formula & space group & case & functional & remark & result \\
\hline
Ca2Co2As2N & C2/m & - & r2SCAN & - & elastic stiffness C44 48.3 GPa; elastic stiffness C55 38.7 GPa; elastic stiffness C66 40.5 GPa; elastic stiffness C15 -8.0 GPa; elastic stiffness C25 13.2 GPa; elastic stiffness C35 -18.7 GPa \\
GeLi2MoN4 & I-4 & (001) in-plane biaxial strain of +2% & r2SCAN & - & min. optical phonon freq. at Γ (imag. as negative) 246.4 cm^-1 \\
Cs8S2SeTe & C2/m & - & PBEsol & doubtful: it relaxed to a cell whose proportions differ from the given one's by over 8% & conduction-band effective mass 0.33 m0 \\
In2Ni8Se & P4/mmm & - & r2SCAN & - & G 65.9 GPa; Young's modulus 175 GPa; transverse contraction ratio 0.33; density ρ 9.17 g/cm3; hydrostatic bulk modulus 169 GPa; universal anisotropy index A^U 0.44 \\
PtSbSn & P21/c & - & r2SCAN & - & number of electrons in occupied 5s states per Sb atom 1.7; Sb 5s-band center vs. EF (occupied states) -9.38 eV; number of electrons in occupied 5p states per Sb atom 3.3; Sb 5p-band center vs. EF (occupied states) -3.19 eV \\
Ni3Si(110)/CuGaO2(01-12) interface & - & - & r²SCAN+rVV10 & - & shortest nearest-neighbour distance across the interface 2.00 Å; potential step due to the interface dipole -0.07 eV \\
In3S5Tl & C2/m & - & r2SCAN & - & 1D u_rms(Tl) at 298 K 0.203 Å; 1D u_rms(In) at 298 K 0.135 Å; 1D u_rms(S) at 298 K 0.124 Å \\
Cs7Au5H2 & Immm & - & r2SCAN & - & enthalpy of formation -0.28 eV atom⁻¹ \\